Simulation summary

rhombohedral K2TlAsF6 (R3); SevenNet-l3i5 (machine-learned potential); lowest ω_opt(Γ) (< 0 if imaginary): 22.09 cm-1